Task: estimate the LDA result for GaAlSb2 [P21/m, #11].
Answer: energy of formation -0.02 eV/atom

Q: What does r2SCAN give for Cs3TaSe2Po2 [Fmm2, #42]?
A: The energy of formation is -1.08 eV/atom.

Task: estimate the r2SCAN+U result for MgFe3(P2O7)2 [P21/c].
Answer: energy of formation -2.34 eV/atom

Q: What does r2SCAN give for Y7Ni2Se2 [Imm2, #44]?
A: The energy of formation is -0.88 eV/atom.

Task: estimate the r2SCAN result for Y3CoGa3Ge2 [P-62m, #189].
Answer: energy of formation -0.74 eV/atom

Q: What does r2SCAN give for GaZr4Sn3Te2Se2 [P-42m]?
A: The energy of formation is -0.90 eV/atom.

Q: What does r2SCAN give for AuZnGa4 [P222, #16]?
A: The energy of formation is 0.02 eV/atom.

Task: estimate the r2SCAN result for HfZr2Rh4As4 [Pm].
Answer: energy of formation -0.94 eV/atom

Q: What does r2SCAN+rVV10 give for K2TeS4 [C2/m]?
A: The energy of formation is -0.75 eV/atom.

Task: estimate the r2SCAN+rVV10 result for C13H10ClI2N [C2/c, #15].
Answer: energy of formation -0.07 eV/atom

Task: estimate the r2SCAN+rVV10 result for C12H9F3N2Si [P-1, #2].
Answer: energy of formation -0.41 eV/atom

Q: What does HSE06 give for Mn3CdGe2 [P6/mmm, #191] (remark: doubtful: it includes the strain energy of another functional's geometry)?
A: The energy of formation is 0.30 eV/atom.

Q: What does r2SCAN give for BaZr2F10 [C2/c]?
A: The energy of formation is -4.11 eV/atom.

Task: estimate the r2SCAN result for WNiB [Pnma, #62].
Answer: energy of formation -0.37 eV/atom

Q: What does r2SCAN+SOC give for RbSnH2 [C2, #5]?
A: The energy of formation is -0.15 eV/atom.

Q: What does r2SCAN give for Cu3VTe3S [R3m, #160]?
A: The energy of formation is -0.41 eV/atom.

Q: What does PET-OMAD-S (machine-learned potential) give for Pb4SiGe3 [P3m1, #156]?
A: The energy of formation is 0.29 eV/atom.

Q: What does r2SCAN+rVV10 give for 1T-manganese diselenide?
A: The energy of formation is -0.69 eV/atom.
Experimentally, MnSe2 (Pa-3) has a formation enthalpy of -40 kcal/mol.

Task: estimate the SCAN result for wurtzite zinc(II) oxide [P63mc, #186].
Answer: energy of formation -1.62 eV/atom
Measurements on it find a formation enthalpy of -348.28 kJ/mol (298.15 K).

Task: estimate the r2SCAN+D4 result for AuSbS2 [Pm, #6].
Answer: energy of formation -0.08 eV/atom

Task: estimate the r2SCAN result for Li3RaP2 [C2/m, #12].
Answer: energy of formation -0.89 eV/atom

Task: estimate the rSCAN result for Sc2In2P3F3 [C2, #5] (remark: doubtful: it includes the strain energy of another functional's geometry).
Answer: energy of formation -1.90 eV/atom

Task: estimate the MACE-MPA-0 (machine-learned potential) result for Ni2SnSb [R-3m, #166].
Answer: energy of formation 0.04 eV/atom

Task: estimate the r2SCAN result for CoSi3P3 [P21, #4].
Answer: energy of formation -0.32 eV/atom